Computed values

| crystal | symmetry | case | functional | remark | result | expt. |
|---|---|---|---|---|---|---|
| I41/a CaZnF4(101)/R-3m B6As(01-12) interface | - | - | r²SCAN+rVV10 | - | work of separation 2.33 J/m²; shortest distance across 1.42 Å; interface dipole -0.848 eV | - |
| Tl4CdI6 | P4/mnc | - | revPBE+D3 | - | calculated band gap 2.07 eV | band gap 2.8 eV |
| Ag2Cr2O7 | P-1 | - | r2SCAN meta-GGA | - | calculated band gap 1.46 eV | - |
| weberite-type La3TaO7 | Cmcm, no. 63 | (110) face, terminated by half a plane of O over O, from the bulk band edges | r2SCAN meta-GGA | - | surface ionization energy 5.67 eV | - |
| Mg6Pd2In | Immm, no. 71 | - | r2SCAN meta-GGA | - | resistivity times mean free path along worst axis 20.6 ×10⁻¹⁶ Ω m² | - |
| non-crystalline TiLaOx (Ti:La = 86:14) | - | - | r²SCAN+rVV10 | a learned potential made the glass; this method failed its lab check; its conductivities tend to be low | Allen-Feldman thermal conductivity (100 K) 0.483 W/(m K); Allen-Feldman thermal conductivity (150 K) 0.710 W/(m K); Allen-Feldman thermal conductivity (200 K) 0.876 W/(m K); Allen-Feldman thermal conductivity (250 K) 0.994 W/(m K); Allen-Feldman thermal conductivity (400 K) 1.19 W/(m K); Allen-Feldman thermal conductivity (500 K) 1.25 W/(m K) | - |
| CoZnSb | F-43m, no. 216 | - | r2SCAN meta-GGA | - | shear modulus 43.7 GPa; Young's modulus 117 GPa; Poisson ratio 0.34; density 8.18 g/cm³; hydrostatic bulk modulus 121 GPa; universal anisotropy index 0.04 | - |
| Sr2YCu2MnO7 | Ima2, no. 46 | - | r²SCAN+U | - | magnetic moment 0.31 μB/atom | - |
| K2ReS4 | P21/m, no. 11 | - | r²SCAN+rVV10 | - | mean Bader charge (K) 0.84 e; mean Bader charge (Re) 1.34 e; mean Bader charge (S) -0.75 e | - |
| ScTi4Mn2 | R-3m | (01-12) surface | r2SCAN meta-GGA | - | surface energy 1.78 J/m2 | - |
| Sr2NiRh3As4 | P-4m2, no. 115 | - | r2SCAN meta-GGA | - | resistivity times mean free path along worst axis 36.1 ×10⁻¹⁶ Ω m² | - |
| DyIrGe | Pnma, no. 62 | - | r2SCAN meta-GGA | - | mean Bader charge (Dy) 1.61 e; mean Bader charge (Ir) -1.40 e; mean Bader charge (Ge) -0.21 e | - |
| ordered In0.6Ga0.4As0.8Sb0.2 | R3m, no. 160 | - | r2SCAN meta-GGA | - | lattice constant a 4.258 Å; lattice constant c 52.48 Å; density 5.472 g/cm³; mean distance to the nearest neighbour 2.557 Å; shortest distance between two atoms 2.453 Å | - |
| Na3PuV2S6 | C2/m, no. 12 | - | r2SCAN meta-GGA | - | magnetic moment 0.75 μB/atom | - |
| TaS3 | C2/m, no. 12 | at 300 kelvin | r²SCAN+rVV10 | - | median speed (heat carriers along the best direction) 2.3 km/s; median lifetime (heat carriers along the best direction) 16 ps | - |
| LiBaSb | P63/mmc, no. 194 | (10-12) face, terminated by LiSb over 2 Ba | r²SCAN+rVV10 | - | outer atoms move out from slab middle (Li) 0.01 Å; outer atoms move out from slab middle (Sb) -0.27 Å | - |
| Co8Si | I4/mmm, no. 139 | - | r2SCAN meta-GGA | - | shear modulus 88.2 GPa; Young's modulus 231 GPa; Poisson ratio 0.31; density 8.50 g/cm³; hydrostatic bulk modulus 203 GPa; universal anisotropy index 2.4 | - |
| V6ZnAl | Amm2, no. 38 | - | r2SCAN meta-GGA | - | largest spin moment within a sphere 1.59 μB; best other order less best altermagnet -85 meV per magnetic atom | - |
| Ti2VZnC | P4/mmm | - | r2SCAN meta-GGA | - | field gradient Vzz (Ti) -11.8 ×10²¹ V/m²; field gradient's asymmetry (Ti) 0.10; quadrupole coupling size (Ti) 70.6 MHz; highest NQR line (Ti) 15.1 MHz; field gradient Vzz (V) -13.0 ×10²¹ V/m²; field gradient's asymmetry (V) 0.11 | - |
| MnF2 | Pbcn, no. 60 | - | r²SCAN+U | - | elastic constant (C44) 20.6 GPa; elastic constant (C55) 35.1 GPa; elastic constant (C66) 41.5 GPa | - |
| TmMoO4Br | P-1 | - | r2SCAN meta-GGA | - | distance to the next valence band 0.50 eV | - |
| Sr2FeAlO5 | Cmc21 | - | r²SCAN+U | - | nearest neighbours (Al–O) 1.74 Å; nearest neighbours (Fe–O) 1.87 Å; nearest neighbours (Sr–O) 2.49 Å | - |
| Nb4Rh5In | P4/mmm, no. 123 | - | r2SCAN meta-GGA | - | elastic constant (C11) 352 GPa; elastic constant (C12) 130 GPa; elastic constant (C13) 170 GPa; elastic constant (C33) 340 GPa; elastic constant (C44) 104 GPa; elastic constant (C66) 43.3 GPa | - |
| CaMg2Pd2Sn2 | R-3m, no. 166 | - | r2SCAN meta-GGA | - | states at the Fermi level 0.45 per eV per atom | - |